Simulation summary

## SrZn2N2 in P-3m1, trigonal
r2SCAN results
total magnetic moment: 0.00 μB per formula unit

## Ag5Au2In5(SO4)12 in P2/m, monoclinic
HSE06 results
total magnetic moment: 0.00 μB per formula unit

## Fe3Hf2Si2P2 in Cmce, orthorhombic
PBE results
total magnetic moment: 0.00 μB per formula unit

## Ba5Pd2AlO11 in Pnma, orthorhombic
r2SCAN results
total magnetic moment: 1.00 μB per formula unit

## NaBaTiTaO6 in R3m, rhombohedral
r2SCAN results
total magnetic moment: 0.00 μB per formula unit

## CsLaSnSe4 in P21, monoclinic
r2SCAN+rVV10 results
total magnetic moment: 0.00 μB per formula unit

## KMnSb in P4/nmm
r2SCAN+rVV10 results
total magnetic moment: 0.00 μB per formula unit

## CaThTe2 in R3m, rhombohedral
HSEsol results
total magnetic moment: 0.00 μB per formula unit

## MnCoB8 in P21212, orthorhombic
r2SCAN results
total magnetic moment: 2.5 μB per formula unit

## Y2Si in I4/mmm
r2SCAN results
remark: the magnetic order is undecided
total magnetic moment: 0.44 μB per formula unit

## PdSnF8 in Imm2
r2SCAN+rVV10 results
total magnetic moment: 0.00 μB per formula unit

## TiW17Se36 in P-6m2, hexagonal
r2SCAN+rVV10 results
remark: the magnetic order is undecided
total magnetic moment: 1.02 μB per formula unit

## Ca3Y2Hf3O12 in P1, triclinic
r2SCAN results
total magnetic moment: 0.00 μB per formula unit

## NdRu2P2 in I4/mmm, tetragonal
r2SCAN results
remark: 4f moments left out
total magnetic moment: 0.00 μB per formula unit

## tetraboron carbide (B4C) in R-3m, rhombohedral
SCAN results
total magnetic moment: 0.00 μB per formula unit

## Y2MgSbPo2 in P-3m1, trigonal
r2SCAN+rVV10 results
total magnetic moment: 0.00 μB per formula unit